Computed values

Calculations on K2HgTe2 (I4/mmm) with DFT (PBEsol) yield a 193 nm extinction coefficient of 1.431 and a static refractive index n(0) averaged over directions of 2.030.